{"formula": "MoPd6Sn", "sg": "P4/mmm", "xc": "r2SCAN", "Mo 4d partial density of states at the Fermi level per eV per Mo atom": 1.64, "Pd 4d partial density of states at the Fermi level per eV per Pd atom": 0.30, "Sn 5s partial density of states at the Fermi level per eV per Sn atom": 0.029, "Sn 5p partial density of states at the Fermi level per eV per Sn atom": 0.54}
{"formula": "Ir(111)/orthorhombic perovskite-structured SrHfO3(001) interface", "xc": "r²SCAN+rVV10", "remark": "this method failed a lab check: a work of adhesion's change between two substrates", "interfacial cleavage energy [J/m²]": 1.43, "work of adhesion (lesser of the work of separation and twice the metal surface energy) [J/m²]": 1.43, "contact angle [deg]": 121}
{"formula": "B2 MnNi", "sg": "Pm-3m", "xc": "r2SCAN", "unscreened Drude plasma energy [eV]": 6.28, "ħω of the lowest plasmon [eV]": 7.68, "Q_LSP (−ε′/ε″) at 633 nm": 0.16, "percentage of solar radiation absorbed by an opaque slab [%]": 43, "fraction of daylight transmitted by a 10-nm-thick film [%]": 35, "avg. Im ε_inter for λ from 800 to 2500 nm": 9.2}
{"formula": "ScZrInGa", "sg": "P4mm", "xc": "r2SCAN", "(ρλ)_max (worst transport axis) [×10⁻¹⁶ Ω m²]": 25.6, "transport spin polarization Pt [%]": 2}
{"formula": "ordered Ba0.8Sr0.2Te", "sg": "I4/mmm", "xc": "r²SCAN+rVV10 and r²SCAN", "hole Fröhlich parameter αh": 2.08, "Eb (hole polaron) [meV]": 38, "polaron-renormalised hole mass [m₀]": 0.99, "average longitudinal optical (LO) phonon energy [meV]": 18}
{"formula": "Sr2HgO2Cl2", "sg": "C2/m", "case": "-0.5% biaxial strain in the (001) plane", "xc": "HSE06+BSE", "lowest direct exciton binding energy [eV]": 1.428, "excitation energy of the lowest-lying bright excitonic state [eV]": 4.627, "index of refraction n at a wavelength of 589 nm accounting for electron-hole attraction": 1.978}
{"formula": "AgCdGaTe3(010) surface", "sg": "Cm", "case": "top layer AgCdGaTe3, then AgCdGaTe3", "xc": "r²SCAN+rVV10", "surface energy σ [J/m²]": 0.34}
{"formula": "Nb2FeNiSn2", "sg": "I-42d", "xc": "r2SCAN", "Froehlich coupling parameter of the electron polaron": 0.269, "Eb (electron polaron) [meV]": 10, "polaronic electron mass [m₀]": 0.88}
{"formula": "Y2Pt3Al5", "sg": "Cmc2_1", "xc": "r2SCAN", "remark": "metallic, and in good metals electrons carry most of the heat", "bulk/shear modulus ratio": 2.45, "longitudinal acoustic velocity [km/s]": 4.79, "transverse sound velocity [km/s]": 2.46, "average elastic wave velocity vm [km/s]": 2.76, "ΘD [K]": 313, "minimum lattice thermal conductivity [W/(m K)]": 0.79}
{"formula": "LuCoC2", "sg": "Amm2", "case": "+2.25% shear strain between [001] and [010]", "xc": "r2SCAN", "remark": "doubtful", "mean Fermi speed [10⁵ m/s]": 2.525}
{"formula": "Sc6Sb3As2Te", "sg": "C2/m", "xc": "r2SCAN", "Sc 3d partial density of states at the Fermi level per eV per Sc atom": 0.37, "Sb 5s partial density of states at the Fermi level per eV per Sb atom": 0.001, "Sb 5p partial density of states at the Fermi level per eV per Sb atom": 0.080, "As 4s partial density of states at the Fermi level per eV per As atom": 0.001, "As 4p partial density of states at the Fermi level per eV per As atom": 0.049, "Te 5s partial density of states at the Fermi level per eV per Te atom": 0.002}
{"formula": "La6Bi2Sb3Se", "sg": "C2/m", "xc": "r²SCAN+rVV10", "nearest-neighbour La–Se distance [Å]": 3.19, "nearest-neighbour La–Sb distance [Å]": 3.22, "nearest-neighbour La–Bi distance [Å]": 3.25}
{"formula": "Rh3In", "sg": "I4/mmm", "xc": "r2SCAN", "unscreened Drude plasma energy [eV]": 2.84, "ħω of the lowest plasmon [eV]": 21.04, "Q_LSP (−ε′/ε″) at 633 nm": 0.28, "percentage of solar radiation absorbed by an opaque slab [%]": 31, "fraction of daylight transmitted by a 10-nm-thick film [%]": 13, "width of the hyperbolic region [eV]": 0.00}
{"formula": "Ta4AlC3 MAX phase", "xc": "r2SCAN", "nearest-neighbour Ta–C distance [Å]": 2.15, "nearest-neighbour Ta–Al distance [Å]": 2.86}
{"formula": "ZrAuZn", "sg": "P-62m", "xc": "r2SCAN", "zz component of the Zr electric-field-gradient tensor in its principal axis system [×10²¹ V/m²]": 3.65, "ηQ(Zr)": 0.43, "magnitude of CQ(Zr) [MHz]": 15.5, "highest Zr NQR frequency [MHz]": 4.50, "zz component of the Zn electric-field-gradient tensor in its principal axis system [×10²¹ V/m²]": -2.13, "ηQ(Zn)": 0.79}
{"formula": "Cs2MnF2Cl4(100) surface", "sg": "I4/mmm", "case": "6.9 Å film", "xc": "PET-OMat-S (machine-learned potential)", "surface energy σ [J/m²]": 0.07}
{"formula": "C17H14Cl2O4", "sg": "P-1", "xc": "r²SCAN+rVV10 shifted to the HSE06 gap", "589 nm refractive index for polarization 33° off the c-axis": 1.68, "RI at 589 nm (vibration direction 27° from a)": 1.76, "refractive index n at 27° from [010] (λ = 589 nm)": 1.85}
{"formula": "Rb2Au2HfS4", "sg": "C222", "xc": "PBEsol", "remark": "doubtful", "average high-frequency dielectric constant": 5.846, "static refractive index n(0) averaged over directions": 2.418}
{"formula": "RePd7Pt", "sg": "Imm2", "xc": "PET-OMat-S (machine-learned potential)", "frequency of the lowest Γ-point optical mode (negative values denote imaginary frequencies) [cm^-1]": 98.58}
{"formula": "Fe3RhIr", "sg": "Cmcm", "xc": "HSE06", "theoretical VBM–CBM gap [eV]": 0.00}
{"formula": "CdRuPdIn", "sg": "F-43m", "xc": "AM05", "frequency of the lowest Γ-point optical mode (negative values denote imaginary frequencies) [cm^-1]": 146.0}
{"formula": "Au13Al2", "sg": "P-1", "xc": "r2SCAN", "Au 5d orbital occupancy per atom": 9.7, "Au 5d-band center vs. EF (occupied states) [eV]": -4.62, "Al 3p orbital occupancy per atom": 2.5, "Al 3p-band center vs. EF (occupied states) [eV]": -4.73}
{"formula": "ordered BaPt3In0.5Al0.5", "sg": "R-3m", "xc": "r2SCAN", "CIELAB lightness L*": 77, "CIE a*": 1, "b* (CIELAB color)": -1, "C* (CIELAB color)": 1}
{"formula": "Ba2Bi3", "sg": "Immm", "case": "-1% biaxial strain in the (001) plane", "xc": "HSE06", "average DOS within approximately ±0.2 eV of the Fermi level [states/eV per atom]": 0.341, "energy relative to the unstrained structure [meV/atom]": 2.098, "mean in-plane stress σ∥ (positive = tensile) [GPa]": -0.903}